Computed values

According to r2SCAN+rVV10, triclinic C$_{12}$H$_{14}$N$_{2}$O (P$\bar{1}$, #2) has a volume of the conventional unit cell (Z = 2) of 495.9 Å³.
According to rev-vdW-DF2, CrSe2 (P-3m1) has a volume of the unit cell (3 atoms) of 59.58 Å³ and a volume per atom of 19.86 Å³.
According to PBEsol, orthorhombic Al$_{2}$GaNP$_{2}$ (Imm2, #44) has a conventional cell volume of 200.4 Å³ and a number of formula units Z of 2.
At the r²SCAN level, orthorhombic ordered CaPdGa$_{0.5}$Al$_{0.5}$ (Ibam, #72) shows a unit cell volume of 513.1 Å³ and a number of atoms in the cell of 24.
According to r²SCAN, monoclinic Mg$_{2}$Sr$_{3}$BaP$_{4}$ (Cm, #8) has a volume of the unit cell of 558.2 Å³ and a number of formula units Z of 2.
According to r²SCAN, monoclinic ZnBaP$_{2}$O$_{7}$ (C2, #5) has a cell volume V (Z = 2) of 316.4 Å³ and a volume per atom of 14.38 Å³.
At the r²SCAN level, monoclinic OsO$_{2}$ (P2$_{1}$/c, #14) shows a conventional cell volume (18 atoms) of 189.4 Å³ and a volume per atom of 10.52 Å³.
According to r2SCAN+rVV10, monoclinic N$_{3}$H$_{20}$Si$_{4}$Cl$_{3}$ (P2, #3) has a unit-cell volume of 328.8 Å³ and a number of atoms in the cell of 30.
According to r²SCAN, Gd2CCl (P63/mmc) has a cell volume V (Z = 2) of 162.2 Å³.
According to PBEsol, Pb3S2Se (I4/mmm) has a unit cell volume of 318.2 Å³ and a number of atoms in the cell of 12.
According to r²SCAN, Ta2Ni3Ge (P63/mmc) has a unit cell volume of 158.4 Å³ and a number of atoms in the cell of 12.
At the PBEsol level, CaLa3Se4 (Cmmm) shows a cell volume V of 428.4 Å³ and a number of formula units Z of 2.